When vacancy-mediated barium self-diffusion in tetragonal BaSr3Ti4O12 [#123] (ion charge: 2, path: the easiest) is calculated with HSE06 on a learned potential's paths, the migration barrier is 4.46 eV.
We ran r²SCAN on orthorhombic Ca6PtAu [#38] (remark: metallic, and in good metals electrons carry most of the heat) and found that its bulk over shear modulus is 2.15, its longitudinal sound speed is 3.31 km/s, its transverse sound speed is 1.78 km/s, its mean sound speed is 1.98 km/s, its Debye temperature is 186 K and its minimum lattice thermal conductivity is 0.38 W/(m K).
When orthorhombic Pa2NiSi3 [#25] is calculated with r²SCAN, the states at the Fermi level is 1.05 per eV per atom.
When hexagonal BaAgSb [#194] is calculated with r2SCAN+rVV10, the electron mass (in the ab plane) is 0.22 m_e and the electron mass (along c) is 0.99 m_e.
We ran MACE-MPA-0 (machine-learned potential) on Pb5STe4 [R-3m] and found that its volume is 33.7 Å³/atom.
We ran r2SCAN+rVV10 on MoSi2(001) with a Ti(0001) overlayer (remark: this method failed its lab check) and found that its work of separation is 4.67 J/m² and its work of adhesion (at most twice the metal's surface energy) is 4.67 J/m².
When trigonal Hf4In2CN [#164] is calculated with r²SCAN, the wavelength (dip in reflectance) is 580 nm and the reflectance (dip in reflectance) is 50 %.
We ran r2SCAN+rVV10 on orthorhombic CsLuFeS3 [#63] and found that its mean electron effective mass is 3.00 m_e.
We ran r²SCAN on cubic Hf2RhIr [#225] and found that its density is 15.71 g/cm³, its energy above competing phases is 84 meV/atom, its cohesive energy is 7.31 eV/atom and its states at Fermi level is 0.79 per eV per atom.
We ran r²SCAN on monoclinic CuAl [#11] and found that its plasma frequency is 6.08 eV, its rms Fermi velocity is 9.56 ×10⁵ m/s, its resistivity times mean free path is 13.5 ×10⁻¹⁶ Ω m², its lowest plasma frequency is 5.56 eV, its highest plasma frequency is 6.37 eV and its resistivity times mean free path along best axis is 12.7 ×10⁻¹⁶ Ω m².
When tetragonal CaHgCd2Se4 [#121] is calculated with r2SCAN+rVV10, the shear modulus is 9 GPa and the Young's modulus is 26 GPa.
We ran r2SCAN with HSE06 band edges on interstitial H in MgAl2O4 spinel [Fd-3m] (in the growth that favours it most) and found that its formation energy with Fermi level at valence band top (charge +1) is -1.35 eV, its formation energy with Fermi level at valence band top (charge 0) is 4.01 eV and its formation energy with Fermi level at valence band top (charge -1) is 8.79 eV.
We ran r²SCAN on hexagonal Ti6CuSb2 [#189] and found that its states at the Fermi level per eV per atom of its element (Ti 3d) is 1.02, its states at the Fermi level per eV per atom of its element (Cu 3d) is 0.20, its states at the Fermi level per eV per atom of its element (Sb 5s) is 0.005 and its states at the Fermi level per eV per atom of its element (Sb 5p) is 0.043.
When hexagonal BaSnGe [#194] is calculated with r²SCAN, the interband ε2 (3 eV) is 17 and the interband ε2 (5 eV) is 7.2.
We ran r²SCAN on MgCoIr [Imma] and found that its unscreened plasma energy of free electrons is 4.81 eV, its least unscreened plasma energy over polarisations is 4.02 eV, its lowest plasmon is 13.00 eV, its plasmonic quality −ε1/ε2 at 633 nm is 0.18, its sunlight absorbed by an opaque piece is 37 % and its daylight through a 10 nm film is 18 %.
When rhombohedral Mg2GaVO6 [#146] is calculated with r²SCAN, the distance to the next valence band is 0.00 eV.
When ilmenite-type ZnSnO3 is calculated with r²SCAN, the mean Bader charge (Zn) is 1.38 e, the mean Bader charge (Sn) is 2.53 e and the mean Bader charge (O) is -1.30 e.
We ran r²SCAN on HfTi8 [I4/mmm] and found that its resistivity times mean free path along worst axis is 8.01 ×10⁻¹⁶ Ω m².
We ran r²SCAN on the (10-11) surface of LiMg4Ru2H13 [P63/mmc] (ending in MgH over MgH3, from the bulk band edges) and found that its surface ionization energy is 5.70 eV.
When tetragonal Ag2SeO4 [#121] is calculated with r²SCAN, the mean Bader basin volume (Ag) is 19.5 Å³, the mean Bader basin volume (Se) is 8.2 Å³ and the mean Bader basin volume (O) is 15.3 Å³.
When Y2NiZn16 [R3m] is calculated with r²SCAN, the wavelength (dip in reflectance) is 570 nm and the reflectance (dip in reflectance) is 54 %.
When Ba2AlSbO6 [Fm-3m] is calculated with r²SCAN, the lowest optical phonon at the zone centre (negative if imaginary) is 142.6 cm⁻¹, the mean lattice thermal conductivity at 300 K is 9.120 W/(m K) and the mean lattice thermal conductivity at 300 K with a single isotope of each element is 9.163 W/(m K).
When nitrogen-site carbon in monoclinic SrSi7N10 [#7] (site 2a at 0.63 0.13 0.3, in the growth that favours it most) is calculated with r2SCAN with HSE06 band edges, the formation energy with Fermi level in mid gap is 1.40 eV.
When trigonal V10Si6B [#162] is calculated with r²SCAN, the elastic constant (C11) is 431 GPa, the elastic constant (C12) is 126 GPa, the elastic constant (C13) is 98.0 GPa, the elastic constant (C33) is 413 GPa, the elastic constant (C44) is 135 GPa and the elastic constant (C15) is 18.2 GPa.